First-principles data

When rhombohedral Be2Zn3Se4Te (R3m, #160) is calculated with r²SCAN, the cell volume V (hexagonal axes) is 648.8 Å³, the number of atoms in the cell is 30 and the volume per atom is 21.63 Å³. When hexagonal Ta3Ti2N5 (P-6m2, #187) is calculated with GGA-PBEsol, the cell volume V (Z = 1) is 102.2 Å³. When orthorhombic SrMgSnSe4 (Fdd2, #43) is calculated with r2SCAN+D4, the volume of the conventional unit cell (Z = 32) is 6449 Å³. When hexagonal InPbSb (P6_3mc, #186) is calculated with OFR2, the unit cell volume is 183.9 Å³ and the number of atoms in the cell is 6. We ran r²SCAN on tetragonal Ta4Nb3V (P4/mmm, #123) and found that its unit cell volume (Z = 1) is 140.6 Å³. When orthorhombic W3Rh5 (Amm2, #38) is calculated with r²SCAN, the unit-cell volume is 229.6 Å³ and the number of atoms in the cell is 16. We ran r2SCAN+rVV10 on monoclinic PbLaBi4OSe8 (Cm, #8) and found that its cell volume V (30 atoms) is 830.1 Å³. We ran r²SCAN on orthorhombic CaMgPtGa2 (Imm2, #44) and found that its cell volume (10 atoms) is 201.3 Å³. We ran SevenNet-0 (machine-learned potential) on monoclinic cadmium sulphite (CdSO3) (P2_1/m, #11) (remark: doubtful: it relaxed to a cell whose proportions differ from the given one's by over 8%) and found that its cell volume V is 136.8 Å³ and its number of formula units Z is 2. When Sn6SiO8 (F-43m) is calculated with r²SCAN, the conventional cell volume (Z = 4) is 1112 Å³. When 2H-WSSe is calculated with PBE+D3(BJ), the cell volume is 111.4 Å³, the number of formula units Z is 2 and the volume per atom is 18.56 Å³. We ran MACE-MPA-0 (machine-learned potential) on tetragonal WSiC2 (P-4m2, #115) and found that its volume of the unit cell is 46.37 Å³, its number of formula units Z is 1 and its volume per atom is 11.59 Å³.